formula, symmetry, method, result
LaCuZnAl2, Imm2, r²SCAN, unit-cell volume 194.6 Å³; number of formula units Z 2
Li₂CN₂ (dilithium cyanamide), "R3̄m, #166", PET-MAD-S 1.6 (machine-learned potential), unit-cell volume (hexagonal axes) 158.9 Å³; number of atoms in the cell 15; volume per atom 10.59 Å³